CaCdPI in No. 186 by r²SCAN => magnetic moment 0.00 μB per atom
Sr2Fe3As4 in No. 13 by r²SCAN (remark: the magnetic order is undecided) => magnetic moment 0.00 μB per atom
Fe2OCl4 in No. 12 by r2SCAN+U => magnetic moment 0.00 μB per atom
Cs2ZnH4 in Pnma by r2SCAN+rVV10 => magnetic moment 0.00 μB per atom
TbBiTe3 in No. 166 by r2SCAN+rVV10 (remark: 4f moments left out) => magnetic moment 0.00 μB per atom
BeGa2Te4 in I-4 by r2SCAN+rVV10 => magnetic moment 0.00 μB per atom
caesium fluorochromate in No. 2 by r²SCAN => magnetic moment 0.00 μB per atom
EuRh2In in No. 63 by GGA-PBE => magnetic moment 1.64 μB per atom
Nb5GaB2 in I4/mcm by r²SCAN => magnetic moment 0.00 μB per atom
NbBeAlH8 in No. 111 by r²SCAN => magnetic moment 0.00 μB per atom
bismuth copper selenium oxide in No. 129 by HSE => magnetic moment 0.00 μB per atom
TiBeP in No. 189 by r²SCAN (remark: the magnetic order is undecided) => magnetic moment 0.08 μB per atom